{"compound": "AuCu2Y4Sb8", "space_group": "I-42m, No. 121", "system": "121Sb Mössbauer effect", "method": "r2SCAN", "mean isomer shift δ with respect to InSb [mm/s]": -0.22}
{"compound": "lanarkite (Pb2O5S)", "system": "p-type conduction", "method": "HSE06 + SOC", "Seebeck coefficient at 900 K and a carrier concentration of 1e+18 cm⁻³ [uV/K]": 787, "Seebeck coefficient at 900 K and a carrier concentration of 1e+19 cm⁻³ [uV/K]": 589, "Seebeck coefficient at 900 K and a carrier concentration of 1e+20 cm⁻³ [uV/K]": 391, "Seebeck coefficient at 900 K and a carrier concentration of 1e+21 cm⁻³ [uV/K]": 198}